| formula | space group | system | method | on-site magnetic moment μ of the outermost Mn atoms [Bohr magnetons] |
|---|---|---|---|---|
| MnNbO6Sr2(100) surface | I4/m | top layer 2 O, then Sr2MnNbO2 | r2SCAN | 2.97 |